Task: estimate the r2SCAN-L result for orthorhombic Y4BSe3 [Cmmm, No. 65].
Answer: conventional cell volume 366.7 Å³, number of atoms in the cell 16 and volume per atom 22.92 Å³

Q: What does DFT-PBE give for hexagonal PbPt3Ho3Ge2 [P-62m, No. 189]?
A: The unit-cell volume (9 atoms) is 187.9 Å³.